DFT results

YO (P-3m1) by r²SCAN+rVV10 => single-layer strain on separation from the parent crystal 0.8 %, repeat distance per layer in the bulk 6.25 Å, closest interlayer contact distance 3.91 Å
Ta3SeI7 (P63mc) by r²SCAN+rVV10 => single-layer strain on separation from the parent crystal 0.0 %, repeat distance per layer in the bulk 6.84 Å, closest interlayer contact distance 3.82 Å